Q: What does DFT-r2SCAN give for hexagonal CoRu<sub>3</sub> (P6<sub>3</sub>/mmc)?
A: The volume of the unit cell (Z = 2) is 102.2 Å³.

Q: What does r2SCAN+rVV10 give for trigonal Ba<sub>2</sub>Cd<sub>2</sub>O<sub>2</sub>TeSe (P3m1)?
A: The volume of the unit cell is 211.0 Å³ and the number of atoms in the cell is 8.

Task: estimate the PET-OMAD-S (machine-learned potential) result for CdHgSe2 (P3m1).
Answer: volume of the unit cell 113.9 Å³ and number of atoms in the cell 4

Task: estimate the DFT-PBEsol result for GaAl2N3 (Imm2).
Answer: volume of the unit cell (Z = 2) 129.5 Å³

Task: estimate the DFT-PBEsol result for trigonal Ga<sub>2</sub>Al<sub>4</sub>N<sub>5</sub>P (P3m1).
Answer: volume of the unit cell (12 atoms) 144.6 Å³

Q: What does DFT-PBE give for A15 Nb<sub>3</sub>Ir?
A: The volume of the unit cell (8 atoms) is 137.2 Å³ and the volume per atom is 17.15 Å³.

Task: estimate the DFT (LDA) result for rhombohedral PbSiPAs (R3m).
Answer: volume of the unit cell (hexagonal axes) 264.8 Å³ and number of formula units Z 3

Task: estimate the DFT-r2SCAN result for orthorhombic La<sub>3</sub>RhO<sub>7</sub> (Cmcm).
Answer: volume of the unit cell 631.8 Å³, number of formula units Z 4 and volume per atom 14.36 Å³

Q: What does rev-vdW-DF2 give for BiSbSeTe2 (C2/m)?
A: The volume of the unit cell (Z = 4) is 636.8 Å³.

Task: estimate the PET-OMat-S (machine-learned potential) result for orthorhombic SrNi<sub>2</sub>ZnF<sub>8</sub> (Cmmm).
Answer: volume of the unit cell 326.1 Å³ and number of formula units Z 2

Task: estimate the DFT-PBEsol result for tetragonal MgMoNi<sub>2</sub>C (P4/mmm).
Answer: volume of the unit cell 60.21 Å³ and number of formula units Z 1

Task: estimate the r2SCAN+rVV10 result for LuBiO3 (Ccc2).
Answer: volume of the unit cell 677.2 Å³ and number of formula units Z 8

Task: estimate the r2SCAN+rVV10 result for trigonal RbCu<sub>3</sub>S<sub>2</sub> (P-3m1).
Answer: volume of the unit cell 143.5 Å³ and number of formula units Z 1

Q: What does DFT-PBEsol give for orthorhombic Mn<sub>12</sub>W<sub>2</sub>CrFe (Imm2)?
A: The volume of the unit cell (32 atoms) is 363.9 Å³.

Q: What does MACE-MPA-0 (machine-learned potential) give for orthorhombic CsAuMgTe<sub>2</sub> (Cmme)?
A: The volume of the unit cell is 752.3 Å³ and the number of atoms in the cell is 20.

Q: What does DFT-PBEsol give for tetragonal NaLi<sub>2</sub>AgHfS<sub>4</sub> (P-42m)?
A: The volume of the unit cell (9 atoms) is 215.3 Å³.

Task: estimate the PET-OMAD-S (machine-learned potential) result for trigonal MgIn<sub>2</sub>HfO<sub>6</sub> (P-3m1).
Answer: volume of the unit cell (Z = 1) 126.0 Å³ and volume per atom 12.60 Å³

Q: What does PBE+D3(BJ) give for CdO (Fm-3m)?
A: The volume of the unit cell (8 atoms) is 105.2 Å³.

Task: estimate the DFT-HSE06 result for Sn2O3 (R-3).
Answer: volume of the unit cell (hexagonal axes) 565.2 Å³ and number of atoms in the cell 30

Q: What does DFT-r2SCAN give for monoclinic TaSbO<sub>4</sub> (C2/c)?
A: The volume of the unit cell is 329.3 Å³ and the number of formula units Z is 4.

Q: What does DFT-PBEsol give for tetragonal BaLa<sub>3</sub> (P4/mmm)?
A: The volume of the unit cell (4 atoms) is 150.5 Å³.

Task: estimate the DFT-r2SCAN result for tetragonal Ti<sub>5</sub>MnSb<sub>2</sub> (I4/mcm).
Answer: volume of the unit cell 565.8 Å³ and number of formula units Z 4

Q: What does r2SCAN+D4 give for β-PbO2 (P42/mnm)?
A: The volume of the unit cell (6 atoms) is 84.00 Å³.

Task: estimate the MACE-MPA-0+D3(BJ) (machine-learned potential) result for BeMgO2 (P3m1).
Answer: volume of the unit cell 37.81 Å³ and number of atoms in the cell 4

Q: What does DFT-r2SCAN give for monoclinic Sc<sub>4</sub>NBrCl<sub>4</sub> (C2/m)?
A: The volume of the unit cell (Z = 2) is 400.4 Å³.

Task: estimate the r2SCAN+rVV10 result for monoclinic C<sub>10</sub>H<sub>8</sub>CaF<sub>4</sub>O<sub>6</sub> (C2/c).
Answer: volume of the unit cell 1365 Å³ and number of formula units Z 4

Q: What does DFT-r2SCAN give for rhombohedral Mg<sub>3</sub>ZnSe<sub>4</sub> (R-3m)?
A: The volume of the unit cell (hexagonal axes) is 481.6 Å³, the number of formula units Z is 3 and the volume per atom is 20.07 Å³.

Task: estimate the DFT-r2SCAN result for the palladium tantalum oxide PdTaO4 (Cmmm).
Answer: volume of the unit cell (12 atoms) 141.7 Å³ and volume per atom 11.81 Å³

Task: estimate the DFT-r2SCAN result for tetragonal Y<sub>2</sub>TaMnSi<sub>2</sub> (P-4m2).
Answer: volume of the unit cell 119.1 Å³ and number of formula units Z 1

Task: estimate the r2SCAN+D3(BJ) result for monoclinic TaNbI<sub>6</sub>Br<sub>2</sub> (C2).
Answer: volume of the unit cell (20 atoms) 693.6 Å³

Q: What does optB86b-vdW give for trigonal SrLaAg<sub>2</sub>Ge<sub>2</sub> (P-3m1)?
A: The volume of the unit cell is 145.6 Å³, the number of atoms in the cell is 6 and the volume per atom is 24.27 Å³.

Q: What does DFT (LDA) give for CaS2O6 (R3)?
A: The volume of the unit cell (hexagonal axes, Z = 3) is 418.2 Å³.